DFT results

r2SCAN+rVV10 predicts that amorphous Al0.8Ca0.2OxNy (N/(N+O) = 0.05) (remark: a learned potential made the glass) has a mass density ρm of 3.02 g/cm³.
GGA-PBEsol gives CaRhSn5 (space group P4/mmm) a crystallographic density Dx of 7.380 g/cm³, a mean NN distance of 2.916 Å, a unit-cell edge length a of 4.643 Å, a c lattice constant of 7.687 Å and an average distance from the Sn site to its first coordination shell of 3.195 Å.
r²SCAN predicts that W2Se5O (space group I4/mmm) has a crystallographic density Dx of 6.159 g/cm³, a mean NN distance of 2.256 Å, a unit-cell edge length a of 6.997 Å, a c lattice constant of 8.574 Å, an O–neighbour distance averaged over the 2 closest atoms of 1.911 Å and a Se–neighbour distance averaged over the 2 closest atoms of 2.463 Å.
HSE06+D3 gives Cu2RuTi8Te (space group No. 12) a crystallographic density Dx of 6.81 g/cm³ and a signed distance to the hull of all other phases (positive above) of 45 meV per atom.
r²SCAN gives Pd2CaPSi (space group No. 107) a crystallographic density Dx of 6.121 g/cm³, a mean NN distance of 2.491 Å, a unit-cell edge length a of 4.136 Å, a c lattice constant of 9.893 Å and an average Si-site bond length (5 nearest neighbors) of 2.398 Å.
rev-vdW-DF2 predicts that RbBiC2O6 (space group No. 4) has a crystallographic density Dx of 4.81 g/cm³ and a signed distance to the hull of all other phases (positive above) of -15 meV per atom.
r2SCAN+rVV10 predicts that amorphous In0.3Si0.28Ga0.22Zn0.2O1.54 (remark: a learned potential made the glass) has a dens. of 4.910 g/cm³, an elastic modulus (E) of 96.397 GPa, a mean coordination of the cations of 4.677, a mean nearest-neighbour bond distance of 1.941 Å and a formation energy of -2.176 eV per atom.
r²SCAN predicts that Ru6HfP4 (space group No. 187) has a crystallographic density Dx of 10.09 g/cm³, a signed distance to the hull of all other phases (positive above) of 8 meV per atom, a cohesive energy of 6.00 eV per atom and a N(EF) of 0.37 per eV per atom.
r2SCAN+U gives VMoO5 (space group P-1) a crystallographic density Dx of 3.37 g/cm³.
r²SCAN predicts that Ba2AgWO6 (space group C2/m) has a crystallographic density Dx of 7.52 g/cm³.
r²SCAN predicts that In2Au (space group No. 225) has a crystallographic density Dx of 9.97 g/cm³, a signed distance to the hull of all other phases (positive above) of -63 meV per atom, a cohesive energy of 3.04 eV per atom and a N(EF) of 0.33 per eV per atom. In experiments on it, the density is 10.3 g/cm³.
r²SCAN predicts that AlMn4C (space group No. 97) has a crystallographic density Dx of 7.251 g/cm³, a mean NN distance of 2.171 Å, a unit-cell edge length a of 5.339 Å, a c lattice constant of 4.157 Å and an average Al-site bond length (10 nearest neighbors) of 2.249 Å.
r²SCAN gives Ba4Y3AgAl4O15 (space group P3m1) a crystallographic density Dx of 5.62 g/cm³, a signed distance to the hull of all other phases (positive above) of 38 meV per atom and a cohesive energy of 6.18 eV per atom.
r2SCAN+rVV10 predicts that amorphous Hf0.7Sc0.18Al0.12OxNy (N/(N+O) = 0.5) (remark: a learned potential made the glass) has a mass density ρm of 8.45 g/cm³.
r²SCAN predicts that Tc2WAs12 (space group No. 15) has a crystallographic density Dx of 7.59 g/cm³, a signed distance to the hull of all other phases (positive above) of 31 meV per atom, a cohesive energy of 3.76 eV per atom and a N(EF) of 0.25 per eV per atom.
r²SCAN predicts that Ni3SrB3 (space group No. 2) has a crystallographic density Dx of 5.41 g/cm³, a signed distance to the hull of all other phases (positive above) of 62 meV per atom, a cohesive energy of 5.24 eV per atom and a N(EF) of 0.33 per eV per atom.